With r²SCAN, we obtain for LaScMgZn (space group P4mm) an E_above_hull of 60 meV atom⁻¹, a cohesive energy Ec of 2.99 eV atom⁻¹, a Fermi-level density of states of 0.88 per eV per atom, a band value of the electronic specific heat coefficient of 8.24 mJ/(mol K²) and a crystal density of 4.60 g cm⁻³.

Calculations on lithium orthogermanate (Li4GeO4) (space group Cmcm, orthorhombic) with r²SCAN yield a constant-volume heat capacity at 50 K of 9.9 J/(mol K), a constant-volume heat capacity at 100 K of 43.2 J/(mol K), a constant-volume heat capacity at 200 K of 113.4 J/(mol K), a constant-volume heat capacity at 298 K of 156.6 J/(mol K), a constant-volume heat capacity at 600 K of 203.4 J/(mol K) and a constant-volume heat capacity at 1000 K of 216.0 J/(mol K).

Calculations on GeSb4S7 (space group P2_1/m, monoclinic) with r2SCAN+rVV10 yield a 50 K vibrational entropy of 65 J/(mol K), a 100 K vibrational entropy of 162 J/(mol K), a 200 K vibrational entropy of 319 J/(mol K), a 298 K vibrational entropy of 426 J/(mol K), a 600 K vibrational entropy of 628 J/(mol K) and a 1000 K vibrational entropy of 779 J/(mol K).

Calculations on Zr2Pd2In (space group P4/mbm) with r²SCAN yield an E_above_hull of 9 meV atom⁻¹, a cohesive energy Ec of 5.11 eV atom⁻¹, a Fermi-level density of states of 0.54 per eV per atom, a band value of the electronic specific heat coefficient of 6.30 mJ/(mol K²) and a crystal density of 8.77 g cm⁻³.

With r²SCAN, we obtain for Ti3AuC (space group Cmcm, orthorhombic) an E_above_hull of 29 meV atom⁻¹, a cohesive energy Ec of 5.71 eV atom⁻¹, a Fermi-level density of states of 0.64 per eV per atom, a band value of the electronic specific heat coefficient of 7.55 mJ/(mol K²), a crystal density of 8.04 g cm⁻³ and an E_form (SOC) of -0.716 eV atom⁻¹.

Calculations on ZrTiCo2 (space group Fm-3m) (-2.4% biaxial strain in the (111) plane, other dimensions held) with PBEsol+DMFT yield a γel of 18.508 mJ/(mol K²).

With r²SCAN, we obtain for ZrV4Ru5 (space group P4/mmm, tetragonal) an E_above_hull of 45 meV atom⁻¹, a cohesive energy Ec of 5.95 eV atom⁻¹, a Fermi-level density of states of 0.87 per eV per atom, a band value of the electronic specific heat coefficient of 20.6 mJ/(mol K²) and a crystal density of 9.34 g cm⁻³.

With r2SCAN+rVV10, we obtain for a-Al2O3–La2O3–Y2O3 (64 mol% Al2O3, 18 mol% La2O3, 18 mol% Y2O3) (remark: a learned potential made the glass) a vibrational entropy (300 K) of 2.07 k_B per atom and a vibrational zero-point energy of 78.0 meV atom⁻¹.

With PBEsol+DMFT, we obtain for Ti2IrPtNi2Tl2 (space group P-4m2) a γel of 21.408 mJ/(mol K²).

Calculations on CaYIr2Rh2 (space group Imm2, orthorhombic) with PBEsol+DMFT yield a γel of 12.498 mJ/(mol K²).

Calculations on CaMgTi2O6 (space group R3, rhombohedral) with GGA-PBEsol yield a mean coefficient of linear thermal expansion at T = 300 K of 7.962 ppm/°C, a Grüneisen constant γ at 300 K of 1.268, a constant-pressure heat capacity at 300 K of 190.1 J/(mol K), a third-law entropy at 298.15 K of 165.8 J/(mol K), an orientationally averaged electronic relative permittivity εr,∞ of 4.801 and a mean long-wavelength refractive index of 2.191.

With r²SCAN, we obtain for Nb3S5 (space group P1, triclinic) an E_above_hull of 0.0 meV atom⁻¹, a cohesive energy Ec of 5.57 eV atom⁻¹, a Fermi-level density of states of 0.09 per eV per atom, a band value of the electronic specific heat coefficient of 1.60 mJ/(mol K²) and a crystal density of 4.95 g cm⁻³.

Calculations on CaTiPt2Zn (space group I-4m2, tetragonal) with r²SCAN yield an E_above_hull of 74 meV atom⁻¹, a cohesive energy Ec of 4.77 eV atom⁻¹, a Fermi-level density of states of 0.78 per eV per atom, a band value of the electronic specific heat coefficient of 9.20 mJ/(mol K²), a crystal density of 9.47 g cm⁻³ and an E_form (SOC) of -0.835 eV atom⁻¹.

With r2SCAN+rVV10, we obtain for Zn3In2Se6 (space group R3) a 50 K vibrational entropy of 64 J/(mol K), a 100 K vibrational entropy of 165 J/(mol K), a 200 K vibrational entropy of 319 J/(mol K), a 298 K vibrational entropy of 420 J/(mol K), a 600 K vibrational entropy of 607 J/(mol K) and a 1000 K vibrational entropy of 747 J/(mol K).

With r²SCAN, we obtain for ZrFe4P2 (space group P4_2/mnm, tetragonal) a constant-volume heat capacity at 50 K of 30.1 J/(mol K), a constant-volume heat capacity at 100 K of 84.7 J/(mol K), a constant-volume heat capacity at 200 K of 137.9 J/(mol K), a constant-volume heat capacity at 298 K of 155.4 J/(mol K), a constant-volume heat capacity at 600 K of 169.4 J/(mol K) and a constant-volume heat capacity at 1000 K of 172.9 J/(mol K).

With r²SCAN, we obtain for HfZnGe (space group P4/nmm, tetragonal) an E_above_hull of 53 meV atom⁻¹, a cohesive energy Ec of 4.31 eV atom⁻¹, a Fermi-level density of states of 0.40 per eV per atom, a band value of the electronic specific heat coefficient of 2.82 mJ/(mol K²), a crystal density of 10.43 g cm⁻³ and an E_form (SOC) of -0.411 eV atom⁻¹.

With r2SCAN+U, we obtain for BaCo4InO7 (space group P1, triclinic) a constant-volume heat capacity at 50 K of 62 J/(mol K), a constant-volume heat capacity at 100 K of 133 J/(mol K), a constant-volume heat capacity at 200 K of 218 J/(mol K), a constant-volume heat capacity at 298 K of 263 J/(mol K), a constant-volume heat capacity at 600 K of 306 J/(mol K) and a constant-volume heat capacity at 1000 K of 317 J/(mol K).

With r²SCAN, we obtain for TaRuGa (space group P-62m, hexagonal) an E_above_hull of 119 meV atom⁻¹, a cohesive energy Ec of 6.13 eV atom⁻¹, a Fermi-level density of states of 0.26 per eV per atom, a band value of the electronic specific heat coefficient of 1.86 mJ/(mol K²), a crystal density of 12.65 g cm⁻³ and an E_form (SOC) of -0.433 eV atom⁻¹.

With r²SCAN, we obtain for Zr2P (space group Cmmm, orthorhombic) an E_above_hull of 6 meV atom⁻¹, a cohesive energy Ec of 6.11 eV atom⁻¹, a Fermi-level density of states of 0.67 per eV per atom, a band value of the electronic specific heat coefficient of 4.77 mJ/(mol K²) and a crystal density of 6.21 g cm⁻³.

Calculations on CoAgCu5 (space group R3m, rhombohedral) with PBEsol+DMFT yield a γel of 42.245 mJ/(mol K²).

Calculations on GeSbS (space group Pnna, orthorhombic) with r2SCAN+rVV10 yield a constant-volume heat capacity at 50 K of 25.2 J/(mol K), a constant-volume heat capacity at 100 K of 45.6 J/(mol K), a constant-volume heat capacity at 200 K of 63.3 J/(mol K), a constant-volume heat capacity at 298 K of 69.0 J/(mol K), a constant-volume heat capacity at 600 K of 73.2 J/(mol K) and a constant-volume heat capacity at 1000 K of 74.4 J/(mol K).

With r2SCAN+rVV10, we obtain for Ta2NiSe4S2 (space group C2/m, monoclinic) an E_above_hull of 13 meV atom⁻¹, a cohesive energy Ec of 5.12 eV atom⁻¹, a Fermi-level density of states of 0.16 per eV per atom, a band value of the electronic specific heat coefficient of 3.42 mJ/(mol K²), a crystal density of 7.14 g cm⁻³ and an E_form (SOC) of -0.835 eV atom⁻¹.

Calculations on manganese aluminum boride MAB phase (Mn2AlB2) (space group Cmmm, orthorhombic) (-1% uniaxial strain along [001]) with PBEsol+DMFT yield a γel of 15.185 mJ/(mol K²).

Calculations on palladinite (palladium(II) oxide) (PdO) with PET-OMAD-S (machine-learned potential) yield a third-law entropy at 298.15 K of 41.54 J/(mol K). As measured, it has a standard entropy of 38.94 J/(mol K) (298 K).

With r²SCAN, we obtain for TaFe4 (space group I4/m, tetragonal) an E_above_hull of 43 meV atom⁻¹, a cohesive energy Ec of 5.33 eV atom⁻¹, a Fermi-level density of states of 0.58 per eV per atom, a band value of the electronic specific heat coefficient of 6.85 mJ/(mol K²), a crystal density of 10.52 g cm⁻³ and an E_form (SOC) of -0.013 eV atom⁻¹.

With r²SCAN, we obtain for NbVCAs (space group P6_3mc, hexagonal) an E_above_hull of 44 meV atom⁻¹, a cohesive energy Ec of 6.06 eV atom⁻¹, a Fermi-level density of states of 0.45 per eV per atom, a band value of the electronic specific heat coefficient of 4.28 mJ/(mol K²) and a crystal density of 7.32 g cm⁻³.

With PBEsol+DMFT at 600 K with a fixed double counting, we obtain for HfTi7 (space group Fm-3m, cubic) (double counting: fixed, bands: pbesol, kelvin: 600) a spectral weight on magnetic ions normalised to the total at the poorer edge of the DMFT energy gap, assigned 0 if there is no gap or a broad band sets it of 0.00 % and an electronic heat capacity coefficient by DMFT of 40.8 mJ/(mol K²).

Calculations on Na3NpV2Se6 (space group C2/m, monoclinic) with r²SCAN yield an E_above_hull of 0.0 meV atom⁻¹, a cohesive energy Ec of 4.04 eV atom⁻¹, a Fermi-level density of states of 0.67 per eV per atom, a band value of the electronic specific heat coefficient of 19.0 mJ/(mol K²), a crystal density of 5.36 g cm⁻³ and an E_form (SOC) of -1.365 eV atom⁻¹.

Calculations on amorphous zirconium yttrium hafnium oxynitride (Y/(Zr+Y+Hf) = 0.21, Hf/(Zr+Y+Hf) = 0.09, N/(N+O) = 0.08) with r2SCAN+rVV10 (remark: a learned potential made the glass) yield a vibrational entropy (300 K) of 2.35 k_B per atom and a vibrational zero-point energy of 66.3 meV atom⁻¹.

With r2SCAN+rVV10, we obtain for amorphous Si83Al17 oxynitride with 5% N (remark: a learned potential made the glass) a vibrational entropy (300 K) of 1.64 k_B per atom and a vibrational zero-point energy of 103 meV atom⁻¹.

With PBEsol+DMFT, we obtain for the (001) Nb2W surface (space group I4/mmm, tetragonal) (4.9 Å film) a γel of 10.662 mJ/(mol K²).

With r2SCAN+rVV10, we obtain for Ba3Ta2S7 (space group Cmmm) an E_above_hull of 93 meV atom⁻¹, a cohesive energy Ec of 5.54 eV atom⁻¹, a Fermi-level density of states of 0.26 per eV per atom, a band value of the electronic specific heat coefficient of 7.3 mJ/(mol K²), a crystal density of 5.76 g cm⁻³ and an E_form (SOC) of -1.798 eV atom⁻¹.